crystal; space group; method; remark; B/G; P-wave velocity VP [km/s]; transverse wave speed cT [km/s]; mean sound velocity vm [km/s]; Debye temperature θD [K]; κL,min [W/mK]
cubic Cr3Ga; Pm-3n; DFT (r2SCAN); metallic, and in good metals electrons carry most of the heat; 1.31; 5.34; 3.29; 3.63; 445; 1.1